Simulation summary

We ran r2SCAN on Ca3MnN3 (Cmcm) and found that its rms displacement of N along the a axis at 298 K is 0.083 angstrom, its RMS atomic displacement (N, b axis, 298 K) is 0.084 angstrom and its rms vibrational amplitude of nitrogen in the c direction at 298 K is 0.086 angstrom.
When Cr4N (Cmmm) is calculated with MACE-MPA-0 (machine-learned potential), the lowest Γ-point phonon frequency excluding acoustic modes (imaginary reported as negative) is 83.41 cm⁻¹.
We ran r²SCAN+rVV10 on Pm-3m HoMg(100) on I-42d CaGeN2(001) (remark: this method failed a lab check: work of separation) and found that its interfacial work of separation is 3.45 J m-2.
We ran r²SCAN+SOC on ZnIn3AsTe4 (P1) (remark: The undoped crystal's own electrons and holes change the coefficient by 10 μV/K or more up to 10¹⁸ per cm³ at 900 K, and the second set's often at heavier doping and lower temperature too. Those values hang on the gap, and on giving electrons and holes the same relaxation time. r2SCAN usually makes a gap too narrow. HSE06 gives these bands a gap of 1.20 eV) and found that its intrinsic conductivity normalised by the scattering time τ along the axis of highest σ at 600 K is 0.00040 ×10¹⁸ per Ω m s, its intrinsic conductivity normalised by the scattering time τ along the axis of highest σ at 900 K is 0.014 ×10¹⁸ per Ω m s, its undoped σ/τ along the second-best conducting axis at 600 K is 0.00039 ×10¹⁸ per Ω m s, its undoped σ/τ along the second-best conducting axis at 900 K is 0.014 ×10¹⁸ per Ω m s, its undoped electrical conductivity normalised by relaxation time τ (third principal axis, 600 K) is 0.00036 ×10¹⁸ per Ω m s and its undoped electrical conductivity normalised by relaxation time τ (third principal axis, 900 K) is 0.013 ×10¹⁸ per Ω m s.